First-principles data

Crystal  Symmetry  Method  Result
cubic C1 Pb1 Ti3  Pm-3m, #221  DFT (LDA)  volume of the unit cell (5 atoms) 73.40 Å³; volume per atom 14.68 Å³
tetragonal Cd7 S1 Te6  I-4m2, #119  PET-OMat-S (machine-learned potential)  cell volume V 972.5 Å³; number of formula units Z 2
Sc4Sb2BiP  P-3m1  DFT-PBEsol  volume of the conventional unit cell (8 atoms) 186.4 Å³
Bi-IV  Cmce  PET-OMat-S (machine-learned potential)  cell volume 517.8 Å³; number of atoms in the cell 16; volume per atom 32.37 Å³
trigonal Cr1 F6 Na3  P-31c, #163  r²SCAN+U  unit cell volume 268.0 Å³; number of atoms in the cell 20
AlBP2  R3m  optB88-vdW  cell volume V (hexagonal axes, 12 atoms) 199.1 Å³
cubic Al1 Mo1  Pm-3m, #221  TM  cell volume V 29.95 Å³; number of formula units Z 1
MnGeO2(BO3)  P21/c  r²SCAN+U  cell volume V (32 atoms) 292.2 Å³; volume per atom 9.130 Å³
YPaO4  I41/amd  DFT-r2SCAN  unit cell volume (24 atoms) 308.6 Å³; volume per atom 12.86 Å³
monoclinic Fe3 O8 Si2  P2<sub>1</sub>/c, #14  DFT-r2SCAN  conventional cell volume (26 atoms) 282.4 Å³
tetragonal Al2 Mo1 Ti3  P4/mmm, #123  DFT-PBEsol  unit-cell volume (6 atoms) 94.36 Å³
tetragonal Al1 O4 Sb1  I4<sub>1</sub>md, #109  DFT-r2SCAN  cell volume V 245.0 Å³; number of atoms in the cell 24
monoclinic Cu2 O3 Si1  P2<sub>1</sub>, #4  DFT-r2SCAN  unit-cell volume (48 atoms) 627.4 Å³
KLa2AuO4  P-3m1  DFT-r2SCAN  volume of the conventional unit cell 151.5 Å³; number of atoms in the cell 8
Ag2UO4  Cmmm  DFT-r2SCAN  cell volume V (14 atoms) 231.9 Å³
hexagonal Ga1 La1 Pd1  P-6m2, #187  TPSS  volume of the conventional unit cell (Z = 1) 67.58 Å³